Simulation summary

hexagonal Y₂Si (P6̄2m, no. 189) by PET-OMat, harmonic, at constant volume, on a structure that the potential relaxed and DFT didn't => harmonic vibrational heat capacity at T = 298 K using a machine-learning force field (MLFF) 71.1 J/(mol K)
hexagonal In₃FeZr₂ (P6₃/mmc, no. 194) by PBEsol+DMFT (remark: not the ground state) => γel 47.202 mJ/(mol K²)
orthorhombic PdMg₄Sr (Pmma, no. 51) by r2SCAN, harmonic => ω_upper/ω_lower of the lowest phonon gap (r2SCAN, 1 if none) 1.1, r2SCAN ZPE 29.1 meV/atom, entropy of lattice vibrations at 298 K at the r2SCAN level 211.2 J/(mol K)
trigonal Al₂CuCo₃ (P3m1, no. 156), (112̄0) facet, 3.9 Å thick layer by PBEsol+DMFT => γel 101.46 mJ/(mol K²)
tetragonal Ga₂Ba₄Te₂S₅ (P4/mbm, no. 127) by r2SCAN+rVV10 => constant-volume heat capacity at 50 K 126 J/(mol K), constant-volume heat capacity at 100 K 225 J/(mol K), constant-volume heat capacity at 200 K 289 J/(mol K), constant-volume heat capacity at 298 K 307 J/(mol K), constant-volume heat capacity at 600 K 320 J/(mol K), constant-volume heat capacity at 1000 K 322 J/(mol K)
D024 Pt₃Zr by r2SCAN => distance to the convex hull 0.0 meV/atom, crystal binding energy relative to isolated atoms 6.80 eV/atom, electronic DOS g(EF) 0.11 per eV per atom, bare linear specific-heat coefficient γb 1.04 mJ/(mol K²), density 17.25 g cm⁻³, ΔHf (incl. SOC) -1.084 eV/atom [measured: formation enthalpy -552 kJ/mol, or -1.43 eV/atom (298 K)]
tetragonal TiHf₂N₃ (I4/mmm, no. 139) by r2SCAN => distance to the convex hull 31 meV/atom, crystal binding energy relative to isolated atoms 7.19 eV/atom, electronic DOS g(EF) 0.34 per eV per atom, bare linear specific-heat coefficient γb 4.86 mJ/(mol K²), density 11.21 g cm⁻³, ΔHf (incl. SOC) -1.892 eV/atom
orthorhombic Pt₂TiHf₃N (Immm, no. 71) by r2SCAN => distance to the convex hull 106 meV/atom, crystal binding energy relative to isolated atoms 6.94 eV/atom, electronic DOS g(EF) 0.39 per eV per atom, bare linear specific-heat coefficient γb 6.44 mJ/(mol K²), density 13.7 g cm⁻³, ΔHf (incl. SOC) -1.236 eV/atom